tetragonal NbCd4 (I4/mmm)
functional: r2SCAN
conventional cell volume: 200.1 Å³
number of formula units Z: 2

tetragonal ordered Al0.5Ga0.5P (P-4m2)
functional: PBE
unit cell volume: 83.46 Å³
number of atoms in the cell: 4
volume per atom: 20.86 Å³

tetragonal Lu4Ir2AgAuC2 (I4/mmm)
functional: PBEsol+SOC
cell volume V: 350.6 Å³
number of formula units Z: 2

orthorhombic K3NaLa4O8 (Pmm2)
functional: r2SCAN
unit cell volume: 290.6 Å³
number of formula units Z: 1
volume per atom: 18.16 Å³

GaAlAs2 (P3m1)
functional: r2SCAN
cell volume: 91.72 Å³
number of formula units Z: 1
volume per atom: 22.93 Å³

orthorhombic CoPtNi3Cu2Al7 (Amm2)
functional: PBEsol
unit cell volume: 347.1 Å³
number of atoms in the cell: 28

trigonal In4Sn4BiSb3 (P3m1)
functional: r2SCAN
unit cell volume: 357.6 Å³
number of formula units Z: 1

cubic MnPdNi4 (F-43m)
functional: PBEsol
unit-cell volume (24 atoms): 280.8 Å³
volume per atom: 11.70 Å³

monoclinic Hf7Si (C2/m)
functional: r2SCAN
volume of the unit cell (Z = 20): 3347 Å³

pyrochlore Sc2Si2O7 (Fd-3m)
functional: PBEsol
unit cell volume: 799.1 Å³
number of formula units Z: 8

tolovkite (IrSbS)
functional: r2SCAN+D4
unit cell volume: 221.6 Å³
number of atoms in the cell: 12

triclinic Na6B2Se5S (P1)
functional: PET-OMat-S (machine-learned potential)
cell volume: 336.6 Å³
number of formula units Z: 1
volume per atom: 24.04 Å³

PdCu2Te (I4/mmm)
functional: r2SCAN
unit cell volume (16 atoms): 300.0 Å³
volume per atom: 18.75 Å³

VSi3C4 (P3m1)
functional: r2SCAN
conventional cell volume (Z = 1): 85.27 Å³

triclinic Al4S4BrClI2 (P1)
functional: rVV10
unit cell volume: 336.3 Å³
number of formula units Z: 1

tetragonal CaZn6Ge2 (P4/mmm)
functional: r2SCAN
unit cell volume (Z = 1): 152.3 Å³